Simulation summary

- ZnCr5Se8 (F-43m), at 300 K: r2SCAN (remark: metallic, and in good metals electrons carry most of the heat; the lattice part leaves out scattering by electrons, so may be too high) lattice heat conductivity 5.3 W/(m·K), lattice thermal conductivity κ_pure of isotopically pure material 5.4 W/(m·K), phonon thermal conductivity for a grain size of 100 nm 3.0 W/(m·K), lattice thermal diffusivity 2.9 mm²/s, isochoric volumetric heat capacity 1.84 MJ/(m³ K), C_v-weighted anharmonic phonon linewidth as % of frequency 0.99